Computed values

formula & space group & system & theory & Curie-Weiss temperature from HSE06 energy mapping [K] \\
\hline
copper oxide CuO & Cccm & transition: Néel & HSE06 fit to orders & -157 \\